r2SCAN, harmonic run on LiYbSb (space group #62) finished: lattice vibrational entropy (r2SCAN, T = 298 K) = 112.5 J/(mol K), lowest r2SCAN vibrational frequency among modes that double the unit cell (negative for an imaginary mode) = 37 cm^-1, r2SCAN frequency of the highest-lying Γ phonon before the LO-TO correction = 369 cm^-1, r2SCAN phonon frequency averaged over all modes = 167 cm^-1, r2SCAN ZPE = 31.1 meV/atom, wavenumber of the largest imaginary mode at the r²SCAN level (written as negative, 0 if absent) = 0 cm^-1
r2SCAN+rVV10, harmonic run on YPdSb (space group F-43m) finished: lattice vibrational entropy (r2SCAN, T = 298 K) = 112.8 J/(mol K), lowest r2SCAN vibrational frequency among modes that double the unit cell (negative for an imaginary mode) = 78 cm^-1, r2SCAN frequency of the highest-lying Γ phonon before the LO-TO correction = 178 cm^-1, r2SCAN phonon frequency averaged over all modes = 135 cm^-1, r2SCAN ZPE = 25.0 meV/atom, upper edge divided by lower edge of the lowest-frequency gap in the r2SCAN phonon spectrum (set to 1 without a gap) = 1.11
r2SCAN+rVV10, harmonic run on yttrium platinum antimonide (YPtSb) (space group #216) finished: lattice vibrational entropy (r2SCAN, T = 298 K) = 115.8 J/(mol K), lowest r2SCAN vibrational frequency among modes that double the unit cell (negative for an imaginary mode) = 69 cm^-1, r2SCAN frequency of the highest-lying Γ phonon before the LO-TO correction = 188 cm^-1, r2SCAN phonon frequency averaged over all modes = 132 cm^-1, r2SCAN ZPE = 24.6 meV/atom, upper edge divided by lower edge of the lowest-frequency gap in the r2SCAN phonon spectrum (set to 1 without a gap) = 1.2
r2SCAN, harmonic run on Th2SnH4 (space group I4/mcm) finished: lattice vibrational entropy (r2SCAN, T = 298 K) = 150.5 J/(mol K), lowest r2SCAN vibrational frequency among modes that double the unit cell (negative for an imaginary mode) = 44 cm^-1, r2SCAN frequency of the highest-lying Γ phonon before the LO-TO correction = 1239 cm^-1, r2SCAN phonon frequency averaged over all modes = 525 cm^-1, r2SCAN ZPE = 97.6 meV/atom, wavenumber of the largest imaginary mode at the r²SCAN level (written as negative, 0 if absent) = 0 cm^-1
r2SCAN, harmonic run on apatite-type barium arsenate chloride (Ba5(AsO4)3Cl) finished: lattice vibrational entropy (r2SCAN, T = 298 K) = 567 J/(mol K), lowest r2SCAN vibrational frequency among modes that double the unit cell (negative for an imaginary mode) = 38 cm^-1, r2SCAN frequency of the highest-lying Γ phonon before the LO-TO correction = 851 cm^-1, r2SCAN phonon frequency averaged over all modes = 313 cm^-1, r2SCAN ZPE = 58.3 meV/atom, wavenumber of the largest imaginary mode at the r²SCAN level (written as negative, 0 if absent) = 0 cm^-1
r2SCAN+rVV10, harmonic run on Cs2Rb3AgSb2 (space group #160) finished: lattice vibrational entropy (r2SCAN, T = 298 K) = 453.6 J/(mol K), lowest r2SCAN vibrational frequency among modes that double the unit cell (negative for an imaginary mode) = 11 cm^-1, r2SCAN frequency of the highest-lying Γ phonon before the LO-TO correction = 187 cm^-1, r2SCAN phonon frequency averaged over all modes = 66 cm^-1, r2SCAN ZPE = 12.4 meV/atom, upper edge divided by lower edge of the lowest-frequency gap in the r2SCAN phonon spectrum (set to 1 without a gap) = 1.22
r2SCAN+rVV10, harmonic run on half-Heusler ScPtSb (space group #216) finished: lattice vibrational entropy (r2SCAN, T = 298 K) = 102.6 J/(mol K), lowest r2SCAN vibrational frequency among modes that double the unit cell (negative for an imaginary mode) = 75 cm^-1, r2SCAN frequency of the highest-lying Γ phonon before the LO-TO correction = 233 cm^-1, r2SCAN phonon frequency averaged over all modes = 162 cm^-1, r2SCAN ZPE = 30.2 meV/atom, upper edge divided by lower edge of the lowest-frequency gap in the r2SCAN phonon spectrum (set to 1 without a gap) = 1.33
r2SCAN+rVV10, harmonic run on half-Heusler ThRhSb finished: lattice vibrational entropy (r2SCAN, T = 298 K) = 123.9 J/(mol K), lowest r2SCAN vibrational frequency among modes that double the unit cell (negative for an imaginary mode) = 73 cm^-1, r2SCAN frequency of the highest-lying Γ phonon before the LO-TO correction = 152 cm^-1, r2SCAN phonon frequency averaged over all modes = 115 cm^-1, r2SCAN ZPE = 21.4 meV/atom, upper edge divided by lower edge of the lowest-frequency gap in the r2SCAN phonon spectrum (set to 1 without a gap) = 1